DFT results

- tetragonal Y-Sc-Au compound YScAu2 [P4/mmm]: r2SCAN meta-GGA density of electronic states at εF 0.60 per eV per atom